DFT results

r²SCAN+rVV10 predicts that monoclinic C$_3$H$_8$ClNO$_2$ (space group P2$_1$/c, no. 14) has a mean atoms-in-molecules (AIM) basin volume for C of 7.2 Å^3, a mean atoms-in-molecules (AIM) basin volume for H of 4.8 Å^3, a mean atoms-in-molecules (AIM) basin volume for O of 15.8 Å^3, a mean atoms-in-molecules (AIM) basin volume for N of 12.2 Å^3 and a mean atoms-in-molecules (AIM) basin volume for Cl of 33.3 Å^3.
r²SCAN+U predicts that orthorhombic ZnMn$_3$F$_8$ (space group C222, no. 21) has a convex hull distance ΔE$_{hull}$ of 82 meV per atom and a density ρ of 3.63 g/cc.
PBEsol+DMFT predicts that neutral zirconium on the germanium site ($\mathrm{Zr_{Ge}}$) (site 1 of 3) in trigonal ZrNi$_6$Ge$_6$ (space group P$\bar{3}$1m, no. 162) (simulation box of 39 atoms) has a largest long-lived d-shell local moment in the paramagnetic state of 0.074 μB and a largest instantaneous d-shell magnetic moment of 0.987 μB.
r2SCAN predicts that the (100) surface of LuAlO3 (space group Pnma) (ending in 2 O over Lu) has an O surface-atom displacement along the outward normal, referenced to the slab center of -0.18 Å.
r²SCAN+rVV10 gives Rh(100) deposited on SrSe(100) a shortest nearest-neighbour distance across the interface of 2.63 Å and an interface dipole Δ of 2.32 eV.
HSE06 gives monoclinic C$_{10}$H$_8$Cu$_2$N$_8$ (space group P2$_1$/c, no. 14) a calculated lowest direct bandgap of 1.83 eV and a calculated E$_{gap}$ with SO coupling of 1.82 eV.
r2SCAN gives monoclinic BaMgAg$_2$Al (space group C2, no. 5) a calculated bandgap of 0.0 eV.
r²SCAN+U predicts that InCr(BF4)2 (space group C2/m) has a ΔH$_f$ of -2.6 eV per atom.
RPA@r²SCAN predicts that monoclinic AgBO$_2$ (space group C2/c, no. 15) has a ΔH$_f$ of -1.6 eV per atom.
r2SCAN gives baddeleyite-type NbON a density ρ of 6.35 g/cc, a ΔE vs. competing phases of -68 meV per atom and a cohesion energy of 6.68 eV per atom.
r2SCAN gives Hf4Al3 (space group P6/mmm) a perceptual lightness L* of 83, a CIELAB a* of 0.00, a b* (CIELAB color) of 3 and a CIE 1976 a,b chroma of 3.
r²SCAN+rVV10 predicts that cubic Rb$_3$LiAg$_2$Si$_3$Te$_9$ (space group P2$_1$3, no. 198) (temperature: 300) has a lattice contribution to the thermal conductivity at 300 K, maximized over direction (Boltzmann equation, r2SCAN functional) of 0.17 W m-1 K-1, an isotopically pure average lattice thermal conductivity at 300 K (r2SCAN, BTE) of 0.17 W m-1 K-1, a four-phonon scattering rate of heat-carrying phonons normalized to their total rate at 300 K (Boltzmann equation, r2SCAN functional) of 17.4 %, a κ-weighted median phonon MFP (r2SCAN, BTE, 300 K) of 7.4 nm, a r2SCAN-BTE κ$_l$ ∥ a at 300 K of 0.17 W m-1 K-1 and a κ$_{ph}$(300 K) parallel to b from the Peierls–Boltzmann equation at the r²SCAN level of 0.17 W m-1 K-1.
r2SCAN gives rhombohedral MgSiF$_6$ (space group R$\bar{3}$, no. 148) a bulk elastic modulus of 33 GPa.
r2SCAN predicts that In substituting for Ge in Bi2Ge3O9 (space group P63/m) (1 in 6) has a ΔE$_{sub}$ of 2.9 eV.
LDA predicts that SnGe4S3Te2 (space group R3m) (+2.4% biaxial strain in the (0001) plane, other dimensions held) (remark: doubtful: it relaxed to a cell whose proportions differ from the given one's by over 8%) has an effective mass of electrons of 0.16 m_e.
r²SCAN+U, quasi-harmonic to first order gives monoclinic Li$_5$V$_3$O$_8$ (space group C2/m, no. 12) an orientation-averaged CLTE at 300 K calculated with r²SCAN+U of 15.2 ppm/K, a r²SCAN+U average coefficient of linear thermal expansion between 300 and 1000 K of 17.9 ppm/K, a r2SCAN+U Grüneisen parameter γ at 300 K of 1.46 and a thermal pressure coefficient (∂P/∂T)_V at 300 K (r2SCAN+U) of 5.26 MPa/K.